First-principles data

HSE06 run on Ag₄NaF₇ (#1) finished: max. abs. magnetic moment per Ag atom (within atomic spheres) = 0.58 Bohr magnetons, max. abs. magnetic moment per F atom (within atomic spheres) = 0.10 Bohr magnetons
HSE06 run on cerium gallate (#62) finished: max. abs. magnetic moment per Ce atom (within atomic spheres) = 0.94 Bohr magnetons
HSE06 run on MnCa₃Sr₄O₈ (#166) finished: max. abs. magnetic moment per Mn atom (within atomic spheres) = 4.44 Bohr magnetons
HSE06 run on C₈H₆Cl₂CuN₂ (#12) finished: max. abs. magnetic moment per Cu atom (within atomic spheres) = 0.68 Bohr magnetons
HSE06 run on Cu₂Sr₂O₅ (#46) finished: max. abs. magnetic moment per Cu atom (within atomic spheres) = 0.87 Bohr magnetons, max. abs. magnetic moment per O atom (within atomic spheres) = 0.30 Bohr magnetons
HSE06 run on Fe₂PbKI₈ (#1) finished: max. abs. magnetic moment per Fe atom (within atomic spheres) = 3.87 Bohr magnetons, max. abs. magnetic moment per I atom (within atomic spheres) = 0.14 Bohr magnetons
HSE06 run on TiTlNa₂Cl₆ (#1) finished: max. abs. magnetic moment per Ti atom (within atomic spheres) = 0.83 Bohr magnetons
HSE06 run on Na2AlCrF8 (Cmmm) finished: max. abs. magnetic moment per Cr atom (within atomic spheres) = 2.39 Bohr magnetons
HSE06 run on AgNiTe2 (R-3m) finished: max. abs. magnetic moment per Ni atom (within atomic spheres) = 1.13 Bohr magnetons
HSE06 run on NpMnTlCl₆ (#163) finished: max. abs. magnetic moment per Mn atom (within atomic spheres) = 4.50 Bohr magnetons, max. abs. magnetic moment per Np atom (within atomic spheres) = 3.69 Bohr magnetons
HSE06 run on Ni₄MgNa₄O₁₀ (#1) finished: max. abs. magnetic moment per Ni atom (within atomic spheres) = 0.89 Bohr magnetons
HSE06 run on VNa₃Cl₆ (#5) finished: max. abs. magnetic moment per V atom (within atomic spheres) = 1.77 Bohr magnetons